DFT results

[HISS] RhCu2 (space group P-3m1, no. 164): conventional cell volume = 37.72 Å³, number of atoms in the cell = 3
[r²SCAN] Co2GaAl (space group Fm-3m): volume of the unit cell = 184.2 Å³, number of formula units Z = 4, volume per atom = 11.51 Å³
[PET-OMAD-S (machine-learned potential)] CsI3 (space group Pnma, no. 62): unit cell volume = 739.3 Å³, number of formula units Z = 4
[WC] La3SnO (space group Pm-3m): volume of the conventional unit cell (Z = 1) = 125.2 Å³
[MACE-MPA-0 (machine-learned potential)] LuCo2BGe (space group I4mm, no. 107): cell volume V = 130.2 Å³, number of atoms in the cell = 10, volume per atom = 13.02 Å³
[GGA-PBEsol] BaSr3Mg2As4 (space group Cm): cell volume V = 580.0 Å³, number of formula units Z = 2, volume per atom = 29.00 Å³
[SevenNet-0+D3(BJ) (machine-learned potential)] Ag2POF5 (space group Imm2, no. 44): unit cell volume = 290.3 Å³, number of formula units Z = 2
[r2SCAN+rVV10] Hf4Ru3Ir (space group I4/mmm): conventional cell volume = 268.8 Å³, number of atoms in the cell = 16, volume per atom = 16.80 Å³
[GGA-PBE] delafossite CuRhO2: unit-cell volume (hexagonal axes) = 144.8 Å³, number of formula units Z = 3
[r2SCAN+U] olivine-type LiCoPO4: cell volume (28 atoms) = 283.6 Å³
[GGA-PBE] Si7C (space group P-43m, no. 215): cell volume = 140.2 Å³, number of atoms in the cell = 8
[r2SCAN+rVV10] Na2SeO3 (space group P-3): volume of the conventional unit cell (12 atoms) = 162.6 Å³, volume per atom = 13.55 Å³
[r²SCAN] TlPd3Se5 (space group P31m, no. 157): unit cell volume = 194.5 Å³, number of formula units Z = 1, volume per atom = 21.61 Å³
[r2SCAN+rVV10] AgIn3P2Se2 (space group P-4m2): cell volume V = 212.2 Å³, number of atoms in the cell = 8
[PET-OMAD-S (machine-learned potential)] CaCl2 (space group Fm-3m, no. 225): volume of the conventional unit cell (12 atoms) = 290.4 Å³
[GGA-PBE] Sc3GaC (space group Pm-3m, no. 221): unit cell volume = 90.10 Å³, number of formula units Z = 1, volume per atom = 18.02 Å³
[r²SCAN] Ta5WAu2 (space group P-4m2, no. 115): cell volume V (8 atoms) = 139.1 Å³, volume per atom = 17.38 Å³
[MACE-MPA-0 (machine-learned potential)] Heusler TiNi2In: unit cell volume = 230.1 Å³, number of atoms in the cell = 16
[MACE-MPA-0 (machine-learned potential)] Mo4N3 (space group I4/mmm, no. 139): unit cell volume (14 atoms) = 157.0 Å³
[r²SCAN] LaYbS3 (space group Cmcm): volume of the unit cell (Z = 4) = 479.0 Å³
[GGA-PBEsol] Sn3SeS2 (space group C2/m): unit cell volume = 294.3 Å³, number of atoms in the cell = 12
[rev-vdW-DF2] TaNb3SeS11 (space group Pm, no. 6): unit-cell volume = 301.5 Å³, number of formula units Z = 1
[GGA-PBEsol] BaPdGe (space group P2_13, no. 198): unit cell volume (12 atoms) = 305.6 Å³, volume per atom = 25.46 Å³
[OFR2] Mg2CdZn2S5 (space group I-4m2, no. 119): volume of the conventional unit cell = 430.0 Å³, number of formula units Z = 2
[GGA-PBEsol] BaSrMg4In2Ga2 (space group Amm2, no. 38): cell volume V (20 atoms) = 524.7 Å³
[r2SCAN+rVV10] AgBi2GaO5 (space group Pcca, no. 54): conventional cell volume (Z = 4) = 537.1 Å³
[HSE] TlBiCdF6 (space group P-6): unit-cell volume = 132.9 Å³, number of atoms in the cell = 9, volume per atom = 14.77 Å³
[EAM (force field)] Fe3CoPt4Ag4 (space group Pmm2, no. 25): cell volume V (Z = 1) = 169.8 Å³
[GGA-PBEsol] Rb2MgICl3 (space group Immm, no. 71): unit cell volume (Z = 2) = 464.2 Å³
[r2SCANh] Cd4ZnO5 (space group R3m): volume of the unit cell (hexagonal axes, 30 atoms) = 457.2 Å³
[SevenNet-l3i5+D3(BJ) (machine-learned potential)] Ga2SeS (space group R3m, no. 160): volume of the unit cell (hexagonal axes) = 275.1 Å³, number of formula units Z = 3
[MACE-MPA-0 (machine-learned potential)] LiIn2Sn (space group Fm-3m, no. 225): cell volume V (Z = 4) = 409.6 Å³